First-principles data

## Ca2YPaSb4 [P2/m]
r2SCAN+rVV10 results
mean Bader charge (Ca): 1.42 e
mean Bader charge (Y): 1.75 e
mean Bader charge (Pa): 1.72 e
mean Bader charge (Sb): -1.58 e

## InCrSbO6 [P42nm], at 300 K
r2SCAN+U results
lattice thermal conductivity within one 100 nm grain (a): 8.5 W/(m K)
lattice thermal conductivity within one 100 nm grain (b): 8.5 W/(m K)
lattice thermal conductivity within one 100 nm grain (c): 7.0 W/(m K)

## Ca4P2O [I4/mmm]
DFT (r2SCAN) results
density: 2.61 g/cm³
energy above competing phases: -34 meV/atom
cohesive energy: 4.47 eV/atom

## RbK2Te3 [Cmcm]
r2SCAN+rVV10 results
calculated band gap: 0.00 eV

## CaNi2Si2 [I4/mmm]
DFT (r2SCAN) results
vibrational free energy (50 K): 43 meV/atom
vibrational free energy (100 K): 41 meV/atom
vibrational free energy (200 K): 29 meV/atom
vibrational free energy (298 K): 7 meV/atom
vibrational free energy (600 K): -102 meV/atom
vibrational free energy (1000 K): -304 meV/atom

## C14H20N2O2S [P21]
r2SCAN+rVV10 results
electron density of states mass: 13 m_e
effective density of conduction states at 300 K: 1.1e+21 per cm³
distance to the next conduction band: 0.00 eV
hole mass: 6.0 m_e
hole density of states mass: 4.3 m_e
effective density of valence states at 300 K: 2.2e+20 per cm³

## trigonal Ta2C(10-10) on chalcopyrite ZnSnSb2(101)
r2SCAN+rVV10 results
shortest distance across: 2.03 Å
interface dipole: -0.69 eV

## Sr3BN3 [P4/mmm], interstitial N, in the growth that favours it most
r2SCAN with HSE06 band edges results
formation energy with Fermi level at valence band top (charge +1): 0.81 eV
formation energy with Fermi level at valence band top (charge 0): 1.36 eV
formation energy with Fermi level at valence band top (charge -1): 2.11 eV
formation energy with Fermi level at valence band top (charge -2): 4.06 eV
formation energy with Fermi level at valence band top (charge -3): 5.08 eV

## TiS2 [R-3m]
r2SCAN+rVV10 results
remark: elastically unstable
elastic constant (C11): 142 GPa
elastic constant (C12): 29.1 GPa
elastic constant (C13): 6.4 GPa
elastic constant (C33): 30.5 GPa
elastic constant (C44): -5.6 GPa
elastic constant (C14): 0.7 GPa

## IrGaSi [Cmce]
DFT (r2SCAN) results
volume: 15.0 Å³ per atom

## LaYAs [I4/mmm]
r2SCAN+rVV10 results
mean Bader charge (La): 0.43 e
mean Bader charge (Y): 1.56 e
mean Bader charge (As): -1.99 e

## Rb5AuO2Se [P4/mmm]
MACE-MPA-0 (machine-learned potential) results
remark: without LO-TO splitting
highest zone-center phonon: 540 cm⁻¹

## Sc2O2Se [Immm]
DFT (r2SCAN) results
hole mass (harmonic mean over directions): 1.142 m_e

## BaSrAgAu [F-43m]
DFT (r2SCAN) results
colour CIELAB (L*): 63
colour CIELAB (a*): 2
colour CIELAB (b*): -16
colour CIELAB (C*): 16

## Bi2NiO6 [Pnnm]
r2SCAN+U results
shear modulus: 55.6 GPa
Young's modulus: 142 GPa
Poisson ratio: 0.28
density: 8.02 g/cm³
hydrostatic bulk modulus: 97.4 GPa
universal anisotropy index: 1.2

## AlIn2AuO6 [P-1]
DFT (r2SCAN) results
calculated band gap: 2.24 eV